First-principles data

compound	symmetry	functional	result
Zn₂CuY₂	#12	r2SCAN	4d-projected electron count per Y site in the occupied bands 2.4; centre of gravity of the occupied Y 4d states with respect to the Fermi energy -1.73 eV; 3d-projected electron count per Cu site in the occupied bands 9.7; centre of gravity of the occupied Cu 3d states with respect to the Fermi energy -3.19 eV; 3d-projected electron count per Zn site in the occupied bands 9.9; centre of gravity of the occupied Zn 3d states with respect to the Fermi energy -7.29 eV
Rb₂Ni(SeO₄)₂·6H₂O	#14	r2SCAN+U	4p-projected electron count per Rb site in the occupied bands 6.0; occupied Rb 4p band center relative to the valence band maximum -8.45 eV; 3d-projected electron count per Ni site in the occupied bands 8.2; occupied Ni 3d band center relative to the valence band maximum -1.74 eV; 1s-projected electron count per H site in the occupied bands 0.4; occupied H 1s band center relative to the valence band maximum -6.95 eV
VZrAs	#11	r2SCAN	4p-projected electron count per As site in the occupied bands 3.7; centre of gravity of the occupied As 4p states with respect to the Fermi energy -4.60 eV
Pt₄CoFe₅	#47	r2SCAN	3d-projected electron count per Fe site in the occupied bands 6.5; centre of gravity of the occupied Fe 3d states with respect to the Fermi energy -3.34 eV; 3d-projected electron count per Co site in the occupied bands 7.8; centre of gravity of the occupied Co 3d states with respect to the Fermi energy -2.44 eV; 5d-projected electron count per Pt site in the occupied bands 9.1; centre of gravity of the occupied Pt 5d states with respect to the Fermi energy -3.90 eV
Ba2CuTeS5	Cmc21	r2SCAN+rVV10	5p-projected electron count per Ba site in the occupied bands 6.0; occupied Ba 5p band center relative to the valence band maximum -12.18 eV; 3d-projected electron count per Cu site in the occupied bands 9.5; occupied Cu 3d band center relative to the valence band maximum -2.48 eV; 5s-projected electron count per Te site in the occupied bands 1.9; occupied Te 5s band center relative to the valence band maximum -11.62 eV
Zn₂PdRh	#123	r2SCAN	4d-projected electron count per Rh site in the occupied bands 8.8; centre of gravity of the occupied Rh 4d states with respect to the Fermi energy -2.01 eV; 4d-projected electron count per Pd site in the occupied bands 9.6; centre of gravity of the occupied Pd 4d states with respect to the Fermi energy -3.04 eV; 3d-projected electron count per Zn site in the occupied bands 10; centre of gravity of the occupied Zn 3d states with respect to the Fermi energy -7.01 eV
Ru₂NbZr	#123	r2SCAN	4d-projected electron count per Zr site in the occupied bands 2.9; centre of gravity of the occupied Zr 4d states with respect to the Fermi energy -3.26 eV; 4d-projected electron count per Nb site in the occupied bands 4.0; centre of gravity of the occupied Nb 4d states with respect to the Fermi energy -3.48 eV; 4d-projected electron count per Ru site in the occupied bands 7.3; centre of gravity of the occupied Ru 4d states with respect to the Fermi energy -3.30 eV
LaAu3Zn9	C2/m	r2SCAN	5d-projected electron count per La site in the occupied bands 3.1; centre of gravity of the occupied La 5d states with respect to the Fermi energy -2.12 eV; 4f-projected electron count per La site in the occupied bands 0.2; centre of gravity of the occupied La 4f states with respect to the Fermi energy -2.06 eV; 5d-projected electron count per Au site in the occupied bands 9.7; centre of gravity of the occupied Au 5d states with respect to the Fermi energy -5.24 eV
Fe₃YSi₂	#191	r2SCAN	4d-projected electron count per Y site in the occupied bands 2.3; centre of gravity of the occupied Y 4d states with respect to the Fermi energy -2.51 eV; 3d-projected electron count per Fe site in the occupied bands 6.8; centre of gravity of the occupied Fe 3d states with respect to the Fermi energy -2.56 eV; 3p-projected electron count per Si site in the occupied bands 3.0; centre of gravity of the occupied Si 3p states with respect to the Fermi energy -3.89 eV
In₄Ag₂Sr₃	#12	r2SCAN	4d-projected electron count per Ag site in the occupied bands 9.8; centre of gravity of the occupied Ag 4d states with respect to the Fermi energy -4.74 eV; 5s-projected electron count per In site in the occupied bands 1.4; centre of gravity of the occupied In 5s states with respect to the Fermi energy -5.35 eV; 5p-projected electron count per In site in the occupied bands 2.7; centre of gravity of the occupied In 5p states with respect to the Fermi energy -1.69 eV
ScY₂LaAs₄	#10	r2SCAN+rVV10	4s-projected electron count per As site in the occupied bands 1.5; centre of gravity of the occupied As 4s states with respect to the Fermi energy -10.17 eV; 4p-projected electron count per As site in the occupied bands 4.0; centre of gravity of the occupied As 4p states with respect to the Fermi energy -2.16 eV
GaPtIrSc	#47	r2SCAN	3d-projected electron count per Sc site in the occupied bands 1.9; centre of gravity of the occupied Sc 3d states with respect to the Fermi energy -3.58 eV; 5d-projected electron count per Ir site in the occupied bands 8.1; centre of gravity of the occupied Ir 5d states with respect to the Fermi energy -3.09 eV; 5d-projected electron count per Pt site in the occupied bands 8.9; centre of gravity of the occupied Pt 5d states with respect to the Fermi energy -4.21 eV